Simulation summary

With r²SCAN, we obtain for Mg4Se3S (P-43m) a volume of the conventional unit cell (8 atoms) of 202.8 Å³ and a volume per atom of 25.36 Å³.
Calculations on C (R-3m) with LDA yield a unit-cell volume (hexagonal axes) of 106.4 Å³, a number of atoms in the cell of 12 and a volume per atom of 8.866 Å³.
With r²SCAN, we obtain for BaGeN2 (P4/nmm) a cell volume (8 atoms) of 123.7 Å³.
Calculations on RhClIBr (C2) with SCAN+rVV10 yield a cell volume (16 atoms) of 438.3 Å³.
Calculations on AlTlO2 (Fd-3m) with PBE yield a cell volume (Z = 8) of 530.6 Å³.
With PBEsol, we obtain for cubic lutetium dihydride a volume of the unit cell of 121.9 Å³ and a number of formula units Z of 4.
Calculations on Co2YB2 (I4/mmm) with r²SCAN yield a unit cell volume (10 atoms) of 117.5 Å³.
Calculations on In2K2IClBr2 (P4mm) with PBEsol yield a cell volume V of 246.9 Å³ and a number of formula units Z of 1.
Calculations on Pt2RhTe6 (C2/m) with PBE yield a cell volume of 456.5 Å³ and a number of formula units Z of 2.
With PBEsol, we obtain for Sr2TeSe2 (I4/mmm) a unit-cell volume of 297.4 Å³ and a number of formula units Z of 2.
With PBE, we obtain for half-Heusler NiTiGe a cell volume V (Z = 4) of 182.0 Å³.
Calculations on MgSnZn2O4 (P3m1) with SevenNet-l3i5 (machine-learned potential) yield a conventional cell volume (Z = 1) of 111.6 Å³ and a volume per atom of 13.94 Å³.
Calculations on FeMnZr2 (P4/mmm) with r²SCAN yield a unit cell volume (Z = 1) of 70.96 Å³.
Calculations on KYF4 (R-3m) with PBE yield a unit cell volume (hexagonal axes, 18 atoms) of 296.5 Å³.
Calculations on GaAu2Ni (Pmmm) with r²SCAN yield a unit-cell volume of 60.77 Å³, a number of formula units Z of 1 and a volume per atom of 15.19 Å³.
With PET-OMat-S (machine-learned potential), we obtain for Al12NiCu3Nb8 (R-3m) a cell volume (hexagonal axes, Z = 3) of 1098 Å³.